compound; space group; functional; result
AgCaF6Mg; P4_2nm, no. 102; DFT (r2SCAN); "Ag-site V_zz 27.4 ×10²¹ V/m²; η of the EFG at Ag 0.20; Ca-site V_zz 2.95 ×10²¹ V/m²; η of the EFG at Ca 0.91; magnitude of C_Q(Ca) 2.91 MHz; highest Ca NQR frequency 0.569 MHz"
As2O8SrZn2; P2_1/c, no. 14; DFT (r2SCAN); "Sr-site V_zz -4.53 ×10²¹ V/m²; η of the EFG at Sr 0.58; magnitude of C_Q(Sr) 33.4 MHz; highest Sr NQR frequency 5.42 MHz"